Formula & Space group & Method & Result \\
\hline
HgBeSe2 & I-42d & r²SCAN & volume of the conventional unit cell 357.8 Å³; number of atoms in the cell 16 \\
Sc4W3S & Cmmm & HSE & volume of the conventional unit cell (16 atoms) 305.3 Å³ \\
BaCaTi2O6 & Amm2 & revPBE & volume of the conventional unit cell 271.7 Å³; number of formula units Z 2; volume per atom 13.59 Å³ \\
FeSnSe$_2$ (iron tin selenide) & No. 164 & GGA-PBE & volume of the conventional unit cell (Z = 2) 221.8 Å³; volume per atom 27.72 Å³ \\